Computed values

DFT (r2SCAN) predicts that BeZnSe2 (Pmc21) has a conventional cell volume of 158.8 Å³ and a number of atoms in the cell of 8.
PBE+U gives Hf2ZrTiSe8 (P-42m) a cell volume of 283.4 Å³ and a number of formula units Z of 1.
DFT (r2SCAN) gives LiCuCr2O6 (R3) a conventional cell volume (hexagonal axes, 30 atoms) of 278.7 Å³ and a volume per atom of 9.290 Å³.
SOGGA11 gives Ga4P3Bi (P-43m) a cell volume V of 182.5 Å³, a number of formula units Z of 1 and a volume per atom of 22.81 Å³.
PET-OMat-S (machine-learned potential) predicts that Ca2HfO4 (Pbam) has a volume of the conventional unit cell of 187.5 Å³ and a number of formula units Z of 2.
MACE-MPA-0 (machine-learned potential) gives Sr3Ta2SnO9 (P4/mmm) a unit-cell volume (15 atoms) of 204.7 Å³.
DFT (r2SCAN) predicts that Ba2InO3F (P4/nmm) has a conventional cell volume (Z = 2) of 243.0 Å³.
DFT (r2SCAN) predicts that monazite-type praseodymium orthovanadate has a cell volume V of 326.9 Å³ and a number of formula units Z of 4.
rev-vdW-DF2 predicts that FrSbO3 (R-3) has a cell volume (hexagonal axes) of 664.5 Å³ and a number of atoms in the cell of 30.
DFT (r2SCAN) predicts that Ba2SrMgIn2 (Pmc21) has a cell volume V of 451.9 Å³, a number of atoms in the cell of 12 and a volume per atom of 37.66 Å³.
MACE-MPA-0+D3(BJ) (machine-learned potential) gives Li4Nb4SO7 (Cm) a cell volume of 337.6 Å³, a number of atoms in the cell of 32 and a volume per atom of 10.55 Å³.
DFT (r2SCAN) predicts that LiReO4 (lithium perrhenate) (I41/a) has a unit cell volume of 302.9 Å³ and a number of formula units Z of 4.
vdW-DF3-opt2 gives red mercuric iodide a unit cell volume (6 atoms) of 240.4 Å³.
DFT (r2SCAN) gives K2Mn3Te4 (C222) a unit cell volume (18 atoms) of 580.9 Å³ and a volume per atom of 32.27 Å³.
rev-vdW-DF2 predicts that InI3 (indium(III) iodide) (P21/c) has a unit cell volume of 685.8 Å³, a number of atoms in the cell of 16 and a volume per atom of 42.86 Å³.
r2SCAN+U+rVV10 predicts that Tl2Fe(SeO3)2 (C2/m) has a unit-cell volume of 346.1 Å³ and a number of formula units Z of 2.
r2SCANh gives Al4PAs2Sb (I-4) a volume of the unit cell of 377.4 Å³ and a number of formula units Z of 2.
DFT (r2SCAN) gives A15 Zr3Au (Pm-3n) a cell volume (8 atoms) of 167.1 Å³.
rev-vdW-DF2 predicts that Ba3MgTa2O9 (P-3m1) has a unit cell volume of 206.1 Å³ and a number of formula units Z of 1.
PET-OMAD-S (machine-learned potential) gives Cd2MgSe3 (P3m1) a volume of the unit cell (6 atoms) of 164.9 Å³ and a volume per atom of 27.48 Å³.
rigid-ion Morse (force field) predicts that SrCaTi2O6 (I-42m) has a cell volume of 234.1 Å³ and a number of atoms in the cell of 20.
DFT (PBEsol) gives LaRhGe (I41md) a cell volume V (12 atoms) of 263.6 Å³.
DFT (r2SCAN) predicts that In3GaTe2Se2 (F222) has a unit cell volume of 959.7 Å³, a number of formula units Z of 4 and a volume per atom of 29.99 Å³.
BEEF-vdW predicts that monoclinic silver carbonate has a unit cell volume (Z = 2) of 168.8 Å³.